Simulation summary

According to PBEsol, AlRu4Ti5 (P4/mmm) has a cell volume of 144.3 Å³ and a number of atoms in the cell of 10.
At the r2SCAN level, Ta2PtAl3 (R-3m) shows a cell volume (hexagonal axes) of 277.9 Å³, a number of formula units Z of 3 and a volume per atom of 15.44 Å³.